1. Pt2Al3 (#164): r²SCAN phonon entropy at 50 K 12.5 J/(mol K), phonon entropy at 100 K 44.0 J/(mol K), phonon entropy at 200 K 102.5 J/(mol K), phonon entropy at 298 K 145.0 J/(mol K), phonon entropy at 600 K 227.5 J/(mol K), phonon entropy at 1000 K 290.0 J/(mol K)
2. CrSnO4 (#119), (100)-oriented surface, 7.6 Å thick film: PBEsol+DMFT Sommerfeld coefficient γ 76.62 mJ/(mol K²)
3. PtAgIn4 (P4/mmm): r²SCAN E_hull 9 meV per atom, cohesive energy 3.35 eV per atom, total DOS at the Fermi energy 0.33 per eV per atom, γ_bare 4.68 mJ/(mol K²), ρ 9.23 g cm⁻³, formation energy per atom including spin-orbit coupling -0.320 eV per atom
4. Ag3Sn with Zn substituted for 7 of the 18 Ag atoms and Al for 3 of the 6 Sn atoms: r²SCAN relative volume of formation -2.41 %, heat of formation (ΔH_form) 0.0207 eV/atom, formation energy relative to competing phases 0.047 eV/atom
5. manganese(II) hexafluoroarsenate (Mn(AsF6)2) (#2): r2SCAN+U+rVV10 heat capacity at constant volume (50 K) 66 J/(mol K), heat capacity at constant volume (100 K) 134 J/(mol K), heat capacity at constant volume (200 K) 234 J/(mol K), heat capacity at constant volume (298 K) 290 J/(mol K), heat capacity at constant volume (600 K) 348 J/(mol K), heat capacity at constant volume (1000 K) 364 J/(mol K)
6. CoTiSe4 (#10): r2SCAN+rVV10 E_hull 94 meV per atom, cohesive energy 4.19 eV per atom, total DOS at the Fermi energy 0.46 per eV per atom, γ_bare 6.48 mJ/(mol K²), ρ 5.74 g cm⁻³
7. Co3Ag4Cu (#10): PBEsol+DMFT Sommerfeld coefficient γ 268.24 mJ/(mol K²)
8. CaRhZn4 (#51): r²SCAN E_hull 72 meV per atom, cohesive energy 2.56 eV per atom, total DOS at the Fermi energy 0.35 per eV per atom, γ_bare 4.98 mJ/(mol K²), ρ 6.31 g cm⁻³
9. MnSi(BO3)2 (#148): r2SCAN+U phonon entropy at 50 K 3 J/(mol K), phonon entropy at 100 K 18 J/(mol K), phonon entropy at 200 K 64 J/(mol K), phonon entropy at 298 K 112 J/(mol K), phonon entropy at 600 K 236 J/(mol K), phonon entropy at 1000 K 348 J/(mol K)
10. SrLaPt8B2 (P6/mmm): r²SCAN E_hull 42 meV per atom, cohesive energy 6.08 eV per atom, total DOS at the Fermi energy 0.31 per eV per atom, γ_bare 8.9 mJ/(mol K²), ρ 14.91 g cm⁻³, formation energy per atom including spin-orbit coupling -0.748 eV per atom
11. orthorhombic indium orthovanadate (InVO4): PBEsol isotropically averaged linear thermal expansion coefficient (TEC) at 300 K 4.818 10⁻⁶/K, Gruneisen gamma at 300 K 0.480, isobaric heat capacity at 300 K 111.36 J/(mol K), standard entropy at 298.15 K 117.96 J/(mol K)
12. TaW3 (#10): r²SCAN heat capacity at constant volume (50 K) 23.6 J/(mol K), heat capacity at constant volume (100 K) 64.4 J/(mol K), heat capacity at constant volume (200 K) 88.8 J/(mol K), heat capacity at constant volume (298 K) 94.4 J/(mol K), heat capacity at constant volume (600 K) 98.4 J/(mol K), heat capacity at constant volume (1000 K) 99.2 J/(mol K)
13. TiCr5 (#65): r²SCAN E_hull 67 meV per atom, cohesive energy 3.62 eV per atom, total DOS at the Fermi energy 0.51 per eV per atom, γ_bare 7.14 mJ/(mol K²), ρ 6.26 g cm⁻³
14. Sc2AsTe (P63/mmc): r²SCAN phonon entropy at 50 K 10.4 J/(mol K), phonon entropy at 100 K 40.8 J/(mol K), phonon entropy at 200 K 93.6 J/(mol K), phonon entropy at 298 K 130.0 J/(mol K), phonon entropy at 600 K 197.6 J/(mol K), phonon entropy at 1000 K 248.0 J/(mol K)
15. Mn3Ni3Sn2 (#160): r²SCAN E_hull 45 meV per atom, cohesive energy 3.95 eV per atom, total DOS at the Fermi energy 0.46 per eV per atom, γ_bare 8.64 mJ/(mol K²), ρ 8.44 g cm⁻³, formation energy per atom including spin-orbit coupling -0.176 eV per atom
16. Mg3RhGa2 (#71): PBEsol+DMFT Sommerfeld coefficient γ 6.336 mJ/(mol K²)